Computed values

Mn4B6O13 (I-43m, No. 217) by r2SCAN+U -> unit cell volume (46 atoms) 441.6 Å³
Sc2YN3 (C2/m, No. 12) by PBEsol -> unit cell volume (Z = 4) 294.4 Å³
Ca2ZrRuO6 (Fm-3m, No. 225) by PBEsol -> unit cell volume (40 atoms) 499.2 Å³
BeMg2SSe2 (Imm2, No. 44) by PET-OMat-S (machine-learned potential) -> unit cell volume 266.8 Å³, number of atoms in the cell 12, volume per atom 22.23 Å³